Calculated properties

Task: estimate the r2SCAN+rVV10 result for orthorhombic Rb2NiP2 (Cmcm).
Answer: net moment m per formula unit 0.00 Bohr magnetons

Task: estimate the r2SCAN+rVV10 result for triclinic CuSc2TeO6 (P-1).
Answer: net moment m per formula unit 0.00 Bohr magnetons

Task: estimate the r2SCAN+rVV10 result for triclinic TeSeO (P1).
Answer: net moment m per formula unit 0.00 Bohr magnetons

Q: What does DFT-HSE06 give for tetragonal lead bismuth niobate (PbBi2Nb2O9) (I4/mmm)?
A: The total spin moment per formula unit is 0.00 μB.

Task: estimate the DFT-PBE result for orthorhombic Ta3NbWB5 (Amm2).
Answer: magnetic moment 0.00 μB per formula unit

Task: estimate the rev-vdW-DF2 result for tetragonal caesium selenide (Cs2Se) (I4/mmm).
Answer: total spin moment 0.00 μB per formula unit

Task: estimate the r2SCAN+rVV10 result for tetragonal Rb2ZrF5 (P4/mmm) (remark: the magnetic order is undecided).
Answer: magnetic moment 1.00 μB per formula unit

Q: What does DFT-r2SCAN give for orthorhombic K2Hg3C22 (Cmmm)?
A: The total magnetic moment is 0.00 μB/formula unit.